formula & symmetry & case & theory & result \\
\hline
C₅H₁₂N₂S & P2₁/c, #14 & - & r²SCAN+D3(BJ) & maximum first-shell N–neighbour separation r_max 1.021 Å \\
Cd2TaN3 & C2/m & +0.8% uniaxial strain along [100] & HSE06 hybrid DFT & maximum first-shell N–neighbour separation r_max 2.463 Å; avg. transverse strain εT -0.243 % \\
In₄N₂PAs & Pmm2, #25 & P = 4.5 GPa & r2SCAN meta-GGA & maximum first-shell N–neighbour separation r_max 2.214 Å; change in cell volume -4.439 % \\